When AgHfIn (Cmcm, #63) is calculated with r2SCAN, the DOS(E_F) is 0.38 per eV per atom.
When Zr2Ti3Ir (P63/mmc) is calculated with r2SCAN, the DOS(E_F) is 1.01 per eV per atom.
We ran r2SCAN on BaMg6Ga4 (P-6m2) and found that its DOS(E_F) is 0.28 per eV per atom.
When B₂HfV₄ (Cmmm, #65) is calculated with r2SCAN, the DOS(E_F) is 0.50 per eV per atom.
When Ca₆MgNi₂ (Immm, #71) is calculated with r2SCAN, the DOS(E_F) is 0.74 per eV per atom.
When Ta3Nb13 (Amm2) is calculated with r2SCAN, the DOS(E_F) is 1.35 per eV per atom.
We ran r2SCAN+rVV10 on Ba₂Bi₃Pd₂ (Cmcm, #63) and found that its DOS(E_F) is 0.37 per eV per atom.
We ran r2SCAN on MgNi₂Ti (P4/mmm, #123) and found that its DOS(E_F) is 0.72 per eV per atom.
When B₆Co₂La (Immm, #71) is calculated with r2SCAN, the DOS(E_F) is 0.30 per eV per atom.
When CaZnGe (P-6m2) is calculated with r2SCAN, the DOS(E_F) is 0.27 per eV per atom.
We ran r2SCAN on GeMg₄Sn₃Sr₂ (P4̄m2, #115) and found that its DOS(E_F) is 0.24 per eV per atom.
We ran r2SCAN on ordered Ba₀.₈Ca₀.₂Zn (P4/mmm, #123) and found that its DOS(E_F) is 0.73 per eV per atom.
We ran r2SCAN on Ca₂Pt₂Sn (Immm, #71) and found that its DOS(E_F) is 0.47 per eV per atom.
When CeNiSn (P6₃/mmc, #194) is calculated with r2SCAN, the DOS(E_F) is 1.12 per eV per atom.
We ran r2SCAN on MgAuIn2 (Cmcm) and found that its DOS(E_F) is 0.33 per eV per atom.
When Hf₃N₂ (P3̄m1, #164) is calculated with r2SCAN, the DOS(E_F) is 0.51 per eV per atom.
We ran r2SCAN on CuY (Cmcm, #63) and found that its DOS(E_F) is 0.83 per eV per atom.
When NPtTi₃ (Pm3̄m, #221) is calculated with r2SCAN, the DOS(E_F) is 0.45 per eV per atom.
We ran r2SCAN on Ir₇Sn₆Ti₄ (Im3̄m, #229) and found that its DOS(E_F) is 0.36 per eV per atom.
We ran r2SCAN on MnIr3Ga2 (Cmmm) and found that its DOS(E_F) is 0.24 per eV per atom.
When YCu2GeSi (I4mm) is calculated with r2SCAN, the DOS(E_F) is 0.23 per eV per atom.
When AgGa₂SrZn (I4̄m2, #119) is calculated with r2SCAN, the DOS(E_F) is 0.44 per eV per atom.
When AuScZn (P6̄m2, #187) is calculated with r2SCAN, the DOS(E_F) is 0.47 per eV per atom.
When Zr2NiSi2 (C2/m) is calculated with r2SCAN, the DOS(E_F) is 0.63 per eV per atom.